DFT results

We ran PBEsol on tausonite (TiSrO3) and found that its cell volume (Z = 1) is 58.92 Å³ and its volume per atom is 11.78 Å³.